Calculated properties

When C11H15CuN3O5 (P-1, triclinic) is calculated with hybrid DFT (HSE06), the calculated smallest direct band-gap energy Eg,dir is 3.44 eV. When Bi4Mn6O19 (I23) is calculated with r2SCAN+U, the DOS(EF) is 0.36 per eV per atom. When a Sr vacancy defect (Vac_Sr) in Sr2TiO(PO4)2 (Cc, monoclinic) (Wyckoff position 4a (-0.0, 0.04, -0.0)) is calculated with r2SCAN with HSE06 band edges, the number of unpaired electrons (q = +1) is 1, the number of unpaired electrons (q = -1) is 1 and the number of unpaired electrons (q = -2) is 0.00. When Sr2Pd3InGe4 (P-4m2, tetragonal) is calculated with DFT (r2SCAN), the width of the energy range where the principal components of Re ε differ in sign is 0.00 eV and the average interband ε₂ between 800 and 2500 nm is 32. When the HgxCd1−xTe (x = 0.0625)/CdxMg1−xTe (x = 0.5) heterojunction on a (001) CdTe substrate is calculated with HSE06 with spin–orbit coupling, the CBM of Cd0.5Mg0.5Te relative to Hg0.0625Cd0.9375Te is 0.566 eV, the VBM of Hg0.0625Cd0.9375Te relative to Cd0.5Mg0.5Te is 0.349 eV, the calculated bandgap of Hg0.0625Cd0.9375Te is 1.134 eV and the calculated bandgap of Cd0.5Mg0.5Te is 2.049 eV. We ran DFT (PBEsol) on SrMnZnP (P4/nmm, tetragonal) and found that its polycrystalline shear wave velocity is 2.043 km/s and its Debye characteristic temperature from elastic data is 253.7 K. We ran DFT (PBEsol) on a (10-10)-oriented surface of Sc2HfB6 (P6/mmm, hexagonal) (4.7 Å thick film) and found that its work function Φ is 4.07 eV. When Ba3MnTi2O9 (P6_3mc, hexagonal) is calculated with r2SCAN+U shifted to the HSE06 gap, the lowest photon energy with direct absorption coefficient α_dir ≥ 1 μm⁻¹ is 3.89 eV, the calculated onset–gap separation (E_onset − E_gap) is 0.22 eV, the lowest photon energy with direct absorption coefficient α_dir ≥ 10 μm⁻¹ is 4.17 eV, the direct absorption coefficient at 589 nm is 0.00 per μm and the ideal solar cell efficiency η (thickness L = 0.5 μm, direct absorption) is 0.1 %. We ran DFT (r2SCAN) on LaFe2GeN (Cmcm) and found that its atomic volume is 15.5 Å3/atom. We ran r2SCAN with HSE06 band edges on a Lu vacancy defect (Vac_Lu) in M'-type lutetium tantalate (remark: further charges may be stable) and found that its number of unpaired electrons (q = +3) is 0.00, its number of unpaired electrons (q = +2) is 1, its number of unpaired electrons (q = 0) is 1, its number of unpaired electrons (q = -2) is 1 and its number of unpaired electrons (q = -3) is 0.00. When CaNb2O3(PO4)2 (C2/c, monoclinic) (evaluated at temperature T = 600 K) is calculated with DFT (r2SCAN), the phonon frequency at 50% of cumulative κ_lat (grain size 100 nm) is 90 cm-1 and the phonon frequency at 90% of cumulative κ_lat (grain size 100 nm) is 725 cm-1. When Sc3Au4Al7 (C2/m) is calculated with DFT (r2SCAN), the width of the energy range where the principal components of Re ε differ in sign is 0.00 eV and the average interband ε₂ between 800 and 2500 nm is 43.